First-principles data

According to r2SCAN meta-GGA, MgNb2Co3Bi3 [Cc] has an energy above the ground-state hull of 68 meV per atom, a cohesion energy of 4.00 eV per atom, a calculated density of 10.03 g/cc and a formation enthalpy with spin-orbit coupling of -0.001 eV per atom.
According to r2SCAN meta-GGA, SrTeO4 [Pbcn] has an average electron effective mass of 0.57 m_0.
According to PBEsol+DMFT, PbCu2O3 [Pmmn] has a calculated electronic band gap of 1.28 eV.
According to r²SCANh+SOC, AuSi2P3 [Imm2] has a calculated lowest direct bandgap of 0.340 eV.
At the r²SCAN+U level, Y5Co2O12 [P1] shows a u_rms(O) along a at 298 K of 0.070 Å, a b-axis RMS displacement of O at 298 K of 0.071 Å and an rms displacement of O along c at 298 K of 0.075 Å.
According to r²SCAN+rVV10, Ba4In2Se2S5 [P4/mbm] has a shear modulus G of 19.0 GPa, a Young's modulus E of 49.1 GPa, a lateral contraction ratio ν of 0.29, a calculated density of 4.92 g/cc, a bulk modulus B of 38.4 GPa and a Ranganathan–Ostoja-Starzewski anisotropy index of 0.39.
According to r²SCAN+rVV10, BiIn3Te4 [Immm] has an ε″(633 nm) of 23.
According to r²SCAN with HSE06 band edges, a Hf-on-Ba antisite defect in Ba2HfTiO6 [P4mm] (remark: further charges may be stable) has a zero-phonon line for hole capture in charge state +1 of 3.56 eV, an E_rel (h⁺ capture at q = +1) of 0.88 eV, a mean energy of the phonons coupled to hole capture by a centre of charge +1 of 78 meV, a Huang–Rhys factor S (lower bound, hole capture, q = +1) of 11.3, a classical barrier for nonradiative hole capture in charge state +1 of 2.03 eV and a luminescence peak if a centre of charge +1 captures a hole radiatively of 2.68 eV.